AlLaPt intermetallic in P4/nmm by r2SCAN → unit cell volume (Z = 2) 133.0 Å³, volume per atom 22.17 Å³
Ti5Ru3 in P4/mmm by HSE06 → conventional cell volume 118.4 Å³, number of formula units Z 1, volume per atom 14.80 Å³
Mn$_4$OF$_6$ in P4$_2$/nmc by r2SCAN+U → unit-cell volume (22 atoms) 264.9 Å³
MgGeTi2O6 in R3, #146 by PBE → volume of the conventional unit cell (hexagonal axes) 338.0 Å³, number of atoms in the cell 30
InGa6Sb7 in R3m by r2SCAN → unit cell volume (hexagonal axes, Z = 3) 1250 Å³, volume per atom 29.76 Å³
Ca2BN2F in R-3m by r2SCAN → unit cell volume (hexagonal axes) 268.0 Å³, number of atoms in the cell 18
NbVO$_2$Cl$_4$ in P1 by r2SCAN → conventional cell volume 164.3 Å³, number of formula units Z 1, volume per atom 20.54 Å³
CdAs2 in C2221 by r2SCAN → cell volume 337.8 Å³, number of atoms in the cell 12
GaS$_2$ (gallium sulfide) in Pmm2 by optB86b-vdW → unit cell volume (Z = 2) 150.7 Å³, volume per atom 25.11 Å³
Tl$_3$OBr in P6$_3$/mmc by r2SCAN+rVV10 → unit cell volume 265.1 Å³, number of atoms in the cell 10, volume per atom 26.51 Å³
MoPt in P-6m2 by SevenNet-l3i5 (machine-learned potential) → unit-cell volume 31.17 Å³, number of formula units Z 1
Ag3In in P-6m2 by PBE → conventional cell volume 78.03 Å³, number of formula units Z 1
MgCu$_2$Se$_2$ (magnesium copper selenide) in P$\bar{3}$m1 by HSE06 → unit cell volume 90.05 Å³, number of atoms in the cell 5, volume per atom 18.01 Å³
CsGaS$_3$ (cesium gallium sulfide) in P2$_1$/c by r2SCAN+rVV10 → cell volume 565.4 Å³, number of formula units Z 4, volume per atom 28.27 Å³
SrAu$_2$In$_6$ intermetallic in P4/mmm by r2SCAN → cell volume 228.2 Å³, number of atoms in the cell 9
Heusler CuRh2Sn in Fm-3m by MACE-MPA-0 (machine-learned potential) → unit cell volume 240.9 Å³, number of formula units Z 4